Calculated properties

formula & space group & functional & result \\
\hline
Mg$_2$Zn$_5$CdO$_8$ & Pm, monoclinic & r2SCAN & unit cell volume (16 atoms) 197.7 Å³; volume per atom 12.35 Å³ \\
Ag$_3$Pb & Pm$\bar{3}$m, cubic & PBEsol & unit cell volume (4 atoms) 76.83 Å³ \\
CdCoCl4 & C2/m & rev-vdW-DF2 & cell volume 269.7 Å³; number of atoms in the cell 12; volume per atom 22.47 Å³ \\
K3BiTe3 & P213 & r2SCAN+rVV10 & unit-cell volume (28 atoms) 1085 Å³ \\
SnSbF & P$\bar{6}$m2, hexagonal & PBEsol & unit-cell volume 60.10 Å³; number of formula units Z 1 \\
HfAuPtZn & F$\bar{4}$3m, cubic & HISS+SOC & cell volume V (16 atoms) 269.4 Å³; volume per atom 16.84 Å³ \\
C$_{12}$H$_{10}$N$_6$ & P$\bar{1}$, triclinic & r2SCAN+rVV10 & unit cell volume 521.9 Å³; number of atoms in the cell 56 \\
NaBaTiBiO6 & F-43m & LDA & cell volume 512.7 Å³; number of formula units Z 4; volume per atom 12.82 Å³ \\